{"formula": "zinc-blende GeSi", "sg": "F-43m", "xc": "Meep, on r²SCAN with the gap of HSE06", "extinction ratio of the wire-grid polarizer at 365 nm [dB]": 41.2, "optical transmittance of the wire grid at a wavelength of 365 nm [%]": 44}